derived from AMSET without the carriers' screening of phonons (r2SCAN's bands fitted to HSE06's, with spin-orbit coupling), and from the phonons' Boltzmann equation (r2SCAN+rVV10) run on AsAu2SbTe2 (P2_1/c), temperature: 300 finished: peak figure of merit with electrons at 600 K for the lattice scaled from 300 K = 2.67